SrCuSF [#129] by r2SCAN -> highest longitudinal-optic (LO) polar mode frequency 400 cm-1
LaFeIn5 [P4/mmm] by r2SCAN -> avg. Bader charge (La) 1.24 e, avg. Bader charge (Fe) -0.08 e, avg. Bader charge (In) -0.23 e
K₃Sm₂SbTe₆ [#12] by r²SCAN+rVV10 -> Vzz(Sb) -3.26 ×10²¹ V/m², EFG asymmetry parameter η at the Sb site 0.01, modulus of the antimony nuclear quadrupole coupling e²Qq/h 42.8 MHz, maximum antimony nuclear quadrupole resonance (NQR) frequency 12.8 MHz
Pt2NiSn [P4/mmm] by r2SCAN -> Vzz(Ni) -2.10 ×10²¹ V/m², EFG asymmetry parameter η at the Ni site 0.00, modulus of the nickel nuclear quadrupole coupling e²Qq/h 8.24 MHz, maximum nickel nuclear quadrupole resonance (NQR) frequency 4.12 MHz, Vzz(Sn) -2.12 ×10²¹ V/m², EFG asymmetry parameter η at the Sn site 0.00
potassium biselenite [#2] by r2SCAN -> valence-band separation Ev1 − Ev2 0.55 eV
CaTe₂O₅ [#60] by r2SCAN -> mean vibrational wavenumber of the Ca sublattice 235 cm-1, mean vibrational wavenumber of the Te sublattice 172 cm-1, mean vibrational wavenumber of the O sublattice 399 cm-1
Ni₄CuZn₇ [#2] by r2SCAN -> Vzz(Cu) -3.87 ×10²¹ V/m², EFG asymmetry parameter η at the Cu site 0.26, modulus of the copper nuclear quadrupole coupling e²Qq/h 20.6 MHz, maximum copper nuclear quadrupole resonance (NQR) frequency 10.4 MHz
niobium(II) sulfide [#187], dilute F-on-S substitution by r2SCAN (remark: with a chemical potential of -2.21 eV for the replaced atom) -> enthalpy of dissolution of the solute from its elemental form -2.08 eV
AuNiTe₂ [#166], in the AgNiTe₂ lattice by PBEsol -> room-temperature resistivity 21.7 μΩ-cm
Ti4Mg3 [I4/mmm] by GAM -> mean atomic volume 19.0 Å³/atom
Ba₂TaMnO₆ [#225] by r²SCAN+rVV10 (remark: not the ground state) -> density of states within about 0.2 eV of the Fermi energy 0.170 states/eV per atom, spin polarisation of the electronic states near the Fermi level 100 %, max. atomic spin moment ms 3.609 Bohr magnetons
Na₃TlPa₂Te₆ [#12] by r²SCAN+rVV10 -> mean atomic volume 33.4 Å³/atom